First-principles data

| Compound | Symmetry | Method | Remark | Result |
|---|---|---|---|---|
| ordered PbHgSe0.5Te1.5 | R-3m, #166 | r2SCAN+rVV10 | - | volume of the unit cell (hexagonal axes) 707.0 Å³; number of atoms in the cell 24; volume per atom 29.46 Å³ |
| SnGe | F-43m, #216 | AM05 | - | volume of the unit cell 234.4 Å³; number of formula units Z 4; volume per atom 29.29 Å³ |
| Cu2In5O4Cl4 | Pmmn | r2SCAN | - | volume of the unit cell 597.0 Å³; number of formula units Z 2; volume per atom 19.90 Å³ |
| CaMg2PBi | P3m1, #156 | PBEsol | - | volume of the unit cell (5 atoms) 125.5 Å³ |
| TaNb3Mo2C3 | P3m1 | r2SCAN | - | volume of the unit cell (9 atoms) 121.5 Å³; volume per atom 13.50 Å³ |
| SO2 | P21, #4 | SevenNet-l3i5+D3(BJ) (machine-learned potential) | doubtful: it relaxed to a cell whose proportions differ from the given one's by over 8% | volume of the unit cell 104.8 Å³; number of atoms in the cell 6 |
| Rb2CaMgSb2 | P-4m2, #115 | HSE06 | - | volume of the unit cell (6 atoms) 225.2 Å³ |
| Zr2WSi2 | P4/mbm, #127 | PET-OMat-S (machine-learned potential) | - | volume of the unit cell 171.1 Å³; number of atoms in the cell 10 |